Simulation summary

r2SCAN gives TiP2 in C2/m a conventional cell volume of 185.8 Å³, a number of atoms in the cell of 12 and a volume per atom of 15.48 Å³.
HSE06 predicts that trigonal Zn6IrCdBa in P3m1 has a unit cell volume (Z = 1) of 174.3 Å³ and a volume per atom of 19.37 Å³.
r2SCAN predicts that K2PbIn2O6 in Cmcm has a cell volume V (44 atoms) of 708.0 Å³ and a volume per atom of 16.09 Å³.
MACE-MPA-0 (machine-learned potential) gives hexagonal AuAgK2Se2 in P-6m2 a conventional cell volume (6 atoms) of 173.1 Å³.
SevenNet-0 (machine-learned potential) gives trigonal Ga2InSbAs2 in P3m1 a unit-cell volume (6 atoms) of 166.6 Å³.
r2SCAN predicts that monoclinic CrSc2F8 in C2/m has a volume of the unit cell (Z = 2) of 278.8 Å³.
r2SCAN predicts that rhombohedral GaP (gallium monophosphide) in R-3m has a unit cell volume (hexagonal axes) of 243.8 Å³ and a number of atoms in the cell of 12.
r²SCAN+U predicts that KBaGdMo3O12 in Cc has a cell volume of 1092 Å³ and a number of atoms in the cell of 72.
PBEsol predicts that W3CrMn8 in P3m1 has a cell volume V (Z = 1) of 140.9 Å³ and a volume per atom of 11.74 Å³.
r2SCAN gives tetragonal TiNbSr2O6 in I4/m a unit cell volume of 250.3 Å³ and a number of atoms in the cell of 20.
PET-MAD-S 1.6 (machine-learned potential) gives monoclinic BiSn2SbSe5 in Cm a unit cell volume (18 atoms) of 529.6 Å³.
LDA gives orthorhombic SnPbSbF in Amm2 a unit-cell volume (Z = 2) of 199.0 Å³ and a volume per atom of 24.87 Å³.
r2SCAN gives Sn3As2 in R-3m a unit cell volume (hexagonal axes) of 385.8 Å³ and a number of formula units Z of 3.
r2SCAN predicts that hexagonal PbAuLa in P63mc has a unit cell volume (Z = 2) of 164.1 Å³ and a volume per atom of 27.35 Å³.
PET-MAD-S 1.6 (machine-learned potential) predicts that monoclinic ordered Ge0.125Si0.875 in Cm has a unit cell volume (16 atoms) of 327.2 Å³.
PBE predicts that cubic Ni4Mn3MgLi8 in P-43m has a cell volume V of 213.6 Å³ and a number of formula units Z of 1.
PBEsol predicts that TaWAl6 in C2/m has a volume of the conventional unit cell of 244.6 Å³, a number of formula units Z of 2 and a volume per atom of 15.29 Å³.
r²SCAN+U predicts that monoclinic Ni16Si7PoO32 in Cm has a unit-cell volume of 1095 Å³ and a number of atoms in the cell of 112.
HSE06 gives rhombohedral ordered In0.2Ga0.8As0.4P0.6 in R3m a unit cell volume (hexagonal axes, 30 atoms) of 673.3 Å³.
r2SCAN predicts that tetragonal CrFeMnCoN4 in I-4 has a unit cell volume of 169.8 Å³ and a number of atoms in the cell of 16.
HSE06 gives chalcopyrite BeGeP2 a volume of the unit cell (Z = 4) of 278.1 Å³.
MACE-MPA-0 (machine-learned potential) gives trigonal PbSi2Ge3 in P3m1 a unit cell volume of 148.4 Å³, a number of atoms in the cell of 6 and a volume per atom of 24.74 Å³.
r2SCAN predicts that orthorhombic La4GePTe2 in Cmmm has a unit cell volume of 510.0 Å³ and a number of formula units Z of 2.
PBEsol gives Sc4InAlN6 in Cm a cell volume V (Z = 2) of 263.7 Å³ and a volume per atom of 10.99 Å³.
r2SCAN predicts that trigonal HgMg2P2 in P3m1 has a conventional cell volume of 99.72 Å³, a number of formula units Z of 1 and a volume per atom of 19.95 Å³.
PBEsol predicts that tetragonal CuNi in P4/nmm has a volume of the unit cell of 43.27 Å³ and a number of atoms in the cell of 4.
PBEsol gives WN in C2/m a cell volume of 85.85 Å³ and a number of formula units Z of 4.
r2SCAN gives orthorhombic Ni2TcMoTa2B4 in Pmm2 a cell volume of 104.7 Å³ and a number of atoms in the cell of 10.
r2SCAN predicts that ilmenite-type MgSnO3 in R-3 has a conventional cell volume (hexagonal axes, Z = 6) of 338.6 Å³ and a volume per atom of 11.29 Å³.
PBEsol gives rhombohedral Y2O3 (yttrium sesquioxide) in R-3c a conventional cell volume (hexagonal axes, 30 atoms) of 428.2 Å³.
r²SCAN+SOC predicts that orthorhombic CuAl2Mo in Pmmm has a cell volume of 56.35 Å³ and a number of atoms in the cell of 4.
r2SCAN predicts that SrGeS2 in Pmc21 has a unit-cell volume of 188.0 Å³ and a number of formula units Z of 2.